Calculations on Y2IrAl4Ge2 (I4/mmm) with PBEsol + spin-orbit coupling yield a plasma energy (a) of 3.4 eV and a plasma energy (c) of 1.7 eV.